* tetragonal intermetallic Ti2MoAl5 [P4/mmm]: PET-OMAD-S (machine-learned potential) lowest q = 0 optical phonon frequency ν_opt (minus sign if imaginary) 139.4 1/cm
* monoclinic Tl4BSe2SCl [Cm]: DD-r2SCANH with spin-orbit coupling calculated energy gap 2.14 eV
* orthorhombic CaBrCl [Pmn21]: r2SCAN+rVV10 ΔE_f -2.54 eV per atom
* trigonal Ca2Tl6N (calcium thallium nitride) [P-3m1]: r2SCAN+rVV10 mass per unit volume 9.40 g/cm³, energy relative to competing phases 15 meV per atom, cohesion energy 2.97 eV per atom, DOS(E_F) 0.27 per eV per atom
* monoclinic CaBr2O4 [C2/m]: r²SCAN (remark: without LO-TO splitting) highest optical phonon frequency at Γ 696 1/cm
* tetragonal SrAu2Si2 (strontium gold silicide) [I4/mmm]: PBEsol mass per unit volume 8.84 g/cm³, DOS(E_F) 0.44 per eV per atom
* trigonal HfTaCN [P3m1]: r²SCAN phonon-limited in-plane resistivity ρ_ab at 300 K 38.52 μΩ·cm, ρ_ph(300 K) along c 19.29 μΩ·cm, dimensionless electron–phonon coupling λ_el-ph 0.405, electron mean free path at 300 K 10.27 nm
* Sc4As3P [Pm-3m]: PBEsol mass per unit volume 4.664 g/cm³, avg. NN distance r_NN 2.686 Å, lattice parameter along the a axis 5.373 Å, average distance from As to its 6 nearest neighbors 2.686 Å, average distance from P to its 6 nearest neighbors 2.686 Å
* hexagonal Cs2TlSb3 (cesium thallium antimonide) [P63/mmc]: PBEsol calculated energy gap 0.00 eV
* hcp Mg [P63/mmc]: PBE mean density of states in a window of roughly ±0.2 eV centred on E_F 0.418 states/eV per atom, average Fermi velocity 9.961 10⁵ m/s
* KF [Pm-3m]: r²SCAN mass per unit volume 3.00 g/cm³, energy relative to competing phases 57 meV per atom, cohesion energy 3.74 eV per atom [lab value: KF (Fm-3m): cohesive energy = 3.81 eV per atom; KF (NaCl type, Fm-3m): density = 2.48 g/cm³ (293 K)]
* tetragonal TaSiC2 [P-4m2]: optB88-vdW mean density of states in a window of roughly ±0.2 eV centred on E_F 0.240 states/eV per atom
* tetragonal YZnAsO [P4/nmm]: r2SCAN+rVV10 magnetic moment per atom 0.00 μB per atom
* tetragonal YAgTe2 (yttrium silver telluride) [P-421m]: HSE06 calculated minimum direct energy gap 1.49 eV
* triclinic HfZr6C2N5 [P1]: PBE lattice parameter along the a axis 3.270 Å, lattice constant b 7.309 Å, c-axis lattice parameter 8.000 Å
* BAs, doped with 10^18.78 cm⁻³ Be, grown at 900 °C with anion share 0.2: HSE (25% exact exchange, 33% in cubic BN) defect energies in mass action (remark: an upper limit) base-10 logarithm of the compensating charge per cubic centimeter 12
* NaW2O2Br6 [Immm]: r2SCAN+rVV10 V/N 23.1 Å³/atom
* rhombohedral Cs2RbAu3As2 (cesium rubidium gold arsenide) [R-3m]: r²SCAN V/N 33.3 Å³/atom
* (010) monoclinic Pt2GeSi surface [P21/m], 5.5 Å film: r²SCAN (remark: doubtful: it includes the strain energy of another functional's geometry) E_surf 1.40 J/m^2
* rhombohedral Ba2BiScO6 (barium bismuth scandium oxide) [R-3]: PBE calculated minimum direct energy gap 1.67 eV
* tetragonal intermetallic NaDyPb2 [P4/mmm]: PBEsol isochoric thermal pressure coefficient γ_V at 300 K calculated with PBEsol 2.68 MPa/K, adiabatic compression heating coefficient at 300 K calculated with PBEsol 11.1 K/GPa
* hexagonal intermetallic NdPtSn [P-62m]: PBE calculated energy gap 0.00 eV
* monoclinic LaCI [C2/m]: r2SCAN+rVV10 mass per unit volume 5.42 g/cm³, cohesion energy 5.57 eV per atom, DOS(E_F) 0.32 per eV per atom
* rhombohedral LiOH [R3m]: r2SCAN+rVV10 magnetic moment per atom 0.00 μB per atom
* AgI [Fm-3m]: r2SCAN, of the electrons alone, at long wavelengths Δn 0.000, refraction index 2.570 [lab value: AgI (iodargyrite, P63mc): refractive index = 2.21 (at 589 nm); AgI (iodyrite, P63mc): size of the birefringence = 0.01 (single crystal, at 589 nm)]
* orthorhombic KI3Cl2 [Cmcm]: r2SCAN+rVV10 lowest zone-center optical phonon frequency -15 1/cm, top of the phonon spectrum at Γ with the LO–TO correction applied 260 1/cm
* monoclinic LaTh2FeSb6 (lanthanum thorium iron antimonide) [C2], double counting: fixed, kelvin: 600: PBEsol+DMFT at 600 K with a fixed double counting, paramagnetic PM-state E_gap (DMFT) 0.0 eV, largest screened local moment along one axis from paramagnetic DMFT 2.1 Bohr magnetons, max. local √⟨m_z²⟩ (DMFT) 2.41 Bohr magnetons
* trigonal Cs2Al2Sb2O7 [P-3m1]: r2SCAN+rVV10 shear modulus G 26 GPa, Young's modulus (Y) 67 GPa
* tetragonal In2GaP2As [I-4m2]: PBEsol ΔE_f -0.23 eV per atom
* monoclinic ZrCl4 (zirconium chloride) [P2/c], -1.5% uniaxial strain along [010]: PBE+D3(BJ) static dielectric constant 6.2
* hexagonal MgWN2 (magnesium tungsten nitride) [P63/mmc]: r2SCAN+rVV10 magnetic moment per atom 0.00 μB per atom
* wurtzite CdS, at 4 GPa: HSE06@PBE calculated minimum direct band gap 2.259 eV [lab value: CdS (P63mc) at ambient pressure: band gap = 2.42 eV (bulk)]